r²SCAN with spin–orbit coupling gives gamma-orthorhombic B a undoped Seebeck coefficient with scattering by density of states (900 K) of -301 μV/K. HSE06 with spin–orbit coupling predicts that BaCaZnSb2 (Cmc21, #36) has a undoped Seebeck coefficient with scattering by density of states (600 K) of -62 μV/K and a undoped Seebeck coefficient with scattering by density of states (900 K) of -81 μV/K. r²SCAN with spin–orbit coupling predicts that CaPo (Fm-3m, #225) (remark: The undoped crystal's own electrons and holes change the coefficient by 10 μV/K or more up to 10¹⁸ per cm³ at 900 K, and the second set's often at heavier doping and lower temperature too. Those values hang on the gap, and on giving electrons and holes the same relaxation time. r2SCAN usually makes a gap too narrow. HSE06 gives these bands a gap of 1.21 eV) has a undoped Seebeck coefficient with scattering by density of states (600 K) of 396 μV/K and a undoped Seebeck coefficient with scattering by density of states (900 K) of 254 μV/K. r²SCAN with spin–orbit coupling predicts that Cu3AsSe2S2 (Fmm2) (remark: The undoped crystal's own electrons and holes change the coefficient by 10 μV/K or more up to 10²¹ per cm³ at 300 K, up to 10²¹ at 600 K and up to 10²¹ at 900 K, and the second set's often at heavier doping and lower temperature too. Those values hang on the overlap, and on giving electrons and holes the same relaxation time. r2SCAN can close a real gap) has a undoped Seebeck coefficient with scattering by density of states (300 K) of 7 μV/K, a undoped Seebeck coefficient with scattering by density of states (600 K) of 10 μV/K and a undoped Seebeck coefficient with scattering by density of states (900 K) of 11 μV/K. r²SCAN with spin–orbit coupling predicts that YCuMgTe3 (P21/m, #11) (remark: The undoped crystal's own electrons and holes change the coefficient by 10 μV/K or more up to 10¹⁸ per cm³ at 600 K and up to 10¹⁹ at 900 K, and the second set's often at heavier doping and lower temperature too. Those values hang on the gap, and on giving electrons and holes the same relaxation time. r2SCAN usually makes a gap too narrow. HSE06 gives these bands a gap of 0.88 eV) has a undoped Seebeck coefficient with scattering by density of states (300 K) of -166 μV/K, a undoped Seebeck coefficient with scattering by density of states (600 K) of -148 μV/K and a undoped Seebeck coefficient with scattering by density of states (900 K) of -115 μV/K.